Simulation summary

- VBiSe₄ in C2/m, monoclinic: rev-vdW-DF2 mean distance from the V site to its 6 nearest neighbours 2.526 Å